[r²SCAN+U] CoSr4SbO8 (space group Cmmm, No. 65): largest spin moment within a sphere = 2.99 μB